Calculated properties

ordered Mg0.5Zn0.5Ga2O4 in F-43m, #216
functional: PW91
E_form: -2.00 eV per atom

CsNi2Si2 in I4/mmm, (001) surface, another cut, no spin
functional: GGA-PBE
γ_surf: 0.53 J m-2